Computed values

When Sm₄Tl₃Si₂ (#65) is calculated with GGA-PBEsol, the unit cell volume is 447.1 Å³ and the number of atoms in the cell is 18.
We ran GGA-PBE on GaInAsSb (P3m1) and found that its volume of the unit cell (4 atoms) is 119.3 Å³ and its volume per atom is 29.83 Å³.
When ordered Sn₀.₇₅Si₀.₂₅ (#160) is calculated with GGA-PBE, the unit cell volume (hexagonal axes, 12 atoms) is 387.0 Å³.
When CaEuAuN (#63) is calculated with r²SCAN, the cell volume V is 325.6 Å³ and the number of atoms in the cell is 16.
When V₃MoN₂ (#156) is calculated with GGA-PBEsol, the cell volume (Z = 1) is 64.53 Å³.
When Ca₂CoAlO₆ (#12) is calculated with SevenNet-0 (machine-learned potential), the unit cell volume is 212.2 Å³, the number of formula units Z is 2 and the volume per atom is 10.61 Å³.
We ran r2SCAN+rVV10 on LaCuAl₃ (#107) and found that its cell volume is 194.5 Å³, its number of formula units Z is 2 and its volume per atom is 19.45 Å³.
When BeAl (Pm-3m) is calculated with MACE-MPA-0 (machine-learned potential), the volume of the unit cell is 24.59 Å³ and the number of atoms in the cell is 2.